Calculated properties

tetragonal InMnCu2S4 (I-42m, tetragonal) by r2SCAN → formation energy relative to the convex hull 7 meV atom⁻¹, atomisation energy per atom 3.83 eV atom⁻¹, density of states at the Fermi energy 0.40 per eV per atom, band value of the electronic specific heat coefficient 7.60 mJ/(mol K²), mass density 4.39 g/cm³
ZnAl3 (R-3m) by r2SCAN → formation energy relative to the convex hull 19 meV atom⁻¹, atomisation energy per atom 3.04 eV atom⁻¹, density of states at the Fermi energy 0.34 per eV per atom, band value of the electronic specific heat coefficient 3.16 mJ/(mol K²), mass density 3.89 g/cm³
Ca2CuZn5 (Cmcm) by r2SCAN → formation energy relative to the convex hull 62 meV atom⁻¹, atomisation energy per atom 2.15 eV atom⁻¹, density of states at the Fermi energy 0.44 per eV per atom, band value of the electronic specific heat coefficient 8.32 mJ/(mol K²), mass density 5.12 g/cm³
Zr2S (Pnma) by r2SCAN → formation energy relative to the convex hull 34 meV atom⁻¹, atomisation energy per atom 5.99 eV atom⁻¹, density of states at the Fermi energy 0.59 per eV per atom, band value of the electronic specific heat coefficient 4.14 mJ/(mol K²), mass density 6.38 g/cm³
orthorhombic Fe5MnV6 (Immm, orthorhombic) by r2SCAN → formation energy relative to the convex hull 43 meV atom⁻¹, atomisation energy per atom 4.63 eV atom⁻¹, density of states at the Fermi energy 0.64 per eV per atom, band value of the electronic specific heat coefficient 18.2 mJ/(mol K²), mass density 6.87 g/cm³
monoclinic Rh4Ca4Si3 (C2/c, monoclinic) by r2SCAN → formation energy relative to the convex hull 0.0 meV atom⁻¹, atomisation energy per atom 4.86 eV atom⁻¹, density of states at the Fermi energy 0.49 per eV per atom, band value of the electronic specific heat coefficient 12.6 mJ/(mol K²), mass density 5.17 g/cm³
Sc5Ni2Cu (I4/mcm) by r2SCAN → formation energy relative to the convex hull 34 meV atom⁻¹, atomisation energy per atom 4.45 eV atom⁻¹, density of states at the Fermi energy 0.90 per eV per atom, band value of the electronic specific heat coefficient 17.04 mJ/(mol K²), mass density 4.54 g/cm³
monoclinic Ir2RhLa4 (C2/m, monoclinic) by r2SCAN → formation energy relative to the convex hull 11 meV atom⁻¹, atomisation energy per atom 5.81 eV atom⁻¹, density of states at the Fermi energy 0.58 per eV per atom, band value of the electronic specific heat coefficient 9.59 mJ/(mol K²), mass density 8.64 g/cm³, formation energy with SOC -0.725 eV atom⁻¹
rhombohedral Rh9Cr2W (R3m, rhombohedral) by r2SCAN → formation energy relative to the convex hull 20 meV atom⁻¹, atomisation energy per atom 5.50 eV atom⁻¹, density of states at the Fermi energy 0.87 per eV per atom, band value of the electronic specific heat coefficient 24.6 mJ/(mol K²), mass density 12.22 g/cm³, formation energy with SOC -0.173 eV atom⁻¹
LaYAuSi3 (Fmmm) by r2SCAN → formation energy relative to the convex hull 23 meV atom⁻¹, atomisation energy per atom 5.10 eV atom⁻¹, density of states at the Fermi energy 0.34 per eV per atom, band value of the electronic specific heat coefficient 4.80 mJ/(mol K²), mass density 6.64 g/cm³, formation energy with SOC -0.870 eV atom⁻¹
tetragonal Tl2Hg2Ba (P4_2/mnm, tetragonal) by r2SCAN → formation energy relative to the convex hull 0.0 meV atom⁻¹, atomisation energy per atom 1.82 eV atom⁻¹, density of states at the Fermi energy 0.42 per eV per atom, band value of the electronic specific heat coefficient 5.00 mJ/(mol K²), mass density 10.32 g/cm³, formation energy with SOC -0.433 eV atom⁻¹
V3WAl (P-1) by r2SCAN → formation energy relative to the convex hull 108 meV atom⁻¹, atomisation energy per atom 5.24 eV atom⁻¹, density of states at the Fermi energy 0.82 per eV per atom, band value of the electronic specific heat coefficient 9.60 mJ/(mol K²), mass density 8.51 g/cm³, formation energy with SOC -0.118 eV atom⁻¹
monoclinic TiSeS (P2_1/m, monoclinic) by r2SCAN+rVV10 → formation energy relative to the convex hull 1 meV atom⁻¹, atomisation energy per atom 4.97 eV atom⁻¹, density of states at the Fermi energy 0.08 per eV per atom, band value of the electronic specific heat coefficient 0.57 mJ/(mol K²), mass density 4.22 g/cm³
cubic InPtCoTi (F-43m, cubic) by r2SCAN → formation energy relative to the convex hull 13 meV atom⁻¹, atomisation energy per atom 4.94 eV atom⁻¹, density of states at the Fermi energy 0.24 per eV per atom, band value of the electronic specific heat coefficient 2.24 mJ/(mol K²), mass density 11.12 g/cm³, formation energy with SOC -0.565 eV atom⁻¹
Mn2RhZn (F-43m) by r2SCAN → formation energy relative to the convex hull 30 meV atom⁻¹, atomisation energy per atom 3.66 eV atom⁻¹, density of states at the Fermi energy 0.45 per eV per atom, band value of the electronic specific heat coefficient 4.28 mJ/(mol K²), mass density 8.32 g/cm³
tetragonal Ni4Sr2GeP3 (P4mm, tetragonal) by r2SCAN → formation energy relative to the convex hull 32 meV atom⁻¹, atomisation energy per atom 4.40 eV atom⁻¹, density of states at the Fermi energy 0.60 per eV per atom, band value of the electronic specific heat coefficient 14.1 mJ/(mol K²), mass density 5.65 g/cm³
tetragonal Pb2Pt (I4/mcm, tetragonal) by r2SCAN → formation energy relative to the convex hull 61 meV atom⁻¹, atomisation energy per atom 3.94 eV atom⁻¹, density of states at the Fermi energy 0.48 per eV per atom, band value of the electronic specific heat coefficient 3.36 mJ/(mol K²), mass density 14.15 g/cm³, formation energy with SOC -0.094 eV atom⁻¹
tetragonal Ag2Cu (I4/mmm, tetragonal) by r2SCAN → formation energy relative to the convex hull 62 meV atom⁻¹, atomisation energy per atom 3.15 eV atom⁻¹, density of states at the Fermi energy 0.27 per eV per atom, band value of the electronic specific heat coefficient 1.92 mJ/(mol K²), mass density 10.08 g/cm³
hexagonal V4GeC2As (P-6m2, hexagonal) by r2SCAN → formation energy relative to the convex hull 22 meV atom⁻¹, atomisation energy per atom 5.65 eV atom⁻¹, density of states at the Fermi energy 0.69 per eV per atom, band value of the electronic specific heat coefficient 12.96 mJ/(mol K²), mass density 6.62 g/cm³
Y2IrAl3 (P63/mmc) by r2SCAN → formation energy relative to the convex hull 0.0 meV atom⁻¹, atomisation energy per atom 5.19 eV atom⁻¹, density of states at the Fermi energy 0.32 per eV per atom, band value of the electronic specific heat coefficient 4.56 mJ/(mol K²), mass density 6.54 g/cm³, formation energy with SOC -0.831 eV atom⁻¹
BaPtCuAl5 (Imm2) by r2SCAN → formation energy relative to the convex hull 2 meV atom⁻¹, atomisation energy per atom 4.28 eV atom⁻¹, density of states at the Fermi energy 0.28 per eV per atom, band value of the electronic specific heat coefficient 5.20 mJ/(mol K²), mass density 5.71 g/cm³, formation energy with SOC -0.577 eV atom⁻¹
BaRhZnGa (R3m) by r2SCAN → formation energy relative to the convex hull 61 meV atom⁻¹, atomisation energy per atom 3.45 eV atom⁻¹, density of states at the Fermi energy 0.58 per eV per atom, band value of the electronic specific heat coefficient 5.44 mJ/(mol K²), mass density 6.52 g/cm³
orthorhombic SnIn3Ba2 (Pmm2, orthorhombic) by r2SCAN → formation energy relative to the convex hull 32 meV atom⁻¹, atomisation energy per atom 3.07 eV atom⁻¹, density of states at the Fermi energy 0.39 per eV per atom, band value of the electronic specific heat coefficient 5.52 mJ/(mol K²), mass density 5.70 g/cm³, formation energy with SOC -0.652 eV atom⁻¹
orthorhombic InBa4O2 (Ima2, orthorhombic) by r2SCAN+rVV10 → formation energy relative to the convex hull 61 meV atom⁻¹, atomisation energy per atom 4.24 eV atom⁻¹, density of states at the Fermi energy 0.25 per eV per atom, band value of the electronic specific heat coefficient 4.13 mJ/(mol K²), mass density 5.28 g/cm³